Q: What does r2SCAN with HSE06 band edges give for silicon on the gallium site in AgMg2GaS4 (No. 121) (defect formation energy minimized over growth conditions)?
A: The formation energy for EF in the middle of the band gap is 0.65 eV.